Compound  Symmetry  System  Functional  Remark  Magnetization M [μB/atom]
AlFeRuZr  F-43m  -  r²SCAN+SOC  -  0.2
V4Mo3Ni  P4/mmm  -  TPSS  -  0.1
ZrSc2O5  P63/mmc  -  DFT (r2SCAN)  -  0.0
Cr3AgO8  C2/m  -  r²SCAN+U  -  0.0
Ir3Pt2Tl3Te10  C2/m  -  DFT (r2SCAN)  -  0.0
MoV2Te6  C2/m  -  r²SCAN+rVV10  -  0.0
Al2AuAgO4  R-3m  -  DFT (r2SCAN)  -  0.0
NaTcO5As  C2/c  -  hybrid DFT (HSE06)  -  0.0
Cu2Ir9Fe  P4/mmm  -  SOGGA  -  0.2
AlFeRu2  P4/mmm  -  DFT (r2SCAN)  -  0.0
Mo3AlN5  Pmm2  -  DFT (r2SCAN)  -  0.0
GaFe2C  P63/mmc  -  optB88-vdW  not the ground state  0.6
Ir4Cu3CaO12  Im-3  -  DFT (r2SCAN)  -  0.0
Hf3CeO8  P-1  -  DFT (r2SCAN)  -  0.0
AlGa6Zn2Ni9  P6/mmm  -  DFT (r2SCAN)  -  0.0
PaSrLi2F8  I-4  -  DFT (r2SCAN)  -  0.1
TaZr5N6  C2/m  -  DFT (r2SCAN)  -  0.0
Au2NiLa5  Pbam  -  r²SCAN+rVV10  -  0.0
LaCsSi2Te2O12  P-3  -  DFT-PBEsol  -  0.0
Fe4CoPd2Ni  P4mm  -  DFT (r2SCAN)  -  1.9
LaPaO4  I41/amd  -  hybrid DFT (HSE06)  -  0.0
Cu4BaSe3  Cmcm  -  DFT (r2SCAN)  -  0.0
dilithium nickel tetrafluoride  Imma  -  r²SCAN+U  -  0.0
CuLi6Cl8  I4/mmm  -  r²SCAN+U  -  0.0
SnIr3La6  I4/mcm  -  DFT (r2SCAN)  -  0.0
N8SeS15As8F48  Cm  -  rev-vdW-DF2  -  0.0
Fe6SnSi  P4/mmm  +3.6% uniaxial strain along [110], other dimensions held  DFT (r2SCAN)  -  1.8
RhNiLa2O6  P21/c  -  r²SCAN+U  -  0.0
MnCaSb2  P4/nmm  (001) plane strained biaxially by +3%, remaining dimensions unchanged  Hartree-Fock  -  0.0
Ti2K2Cs4O7  P21/c  -  DFT (r2SCAN)  -  0.0
Ni3Ta2Si  P63/mmc  -  DFT (r2SCAN)  -  0.5
neptunium(III) bromide  P63/m  -  DFT (r2SCAN)  -  1.0